DFT results

Within r2SCAN, full-Heusler Fe2MnSi is found to have a first-step F2 uptake by mass of 4.9 %.